formula	space group	system	theory	linear specific heat coefficient γ [mJ/(mol K²)]
orthorhombic Y2NiAg	Amm2	applied [001]–[100] shear of +6.75%	PBEsol+DMFT	6.108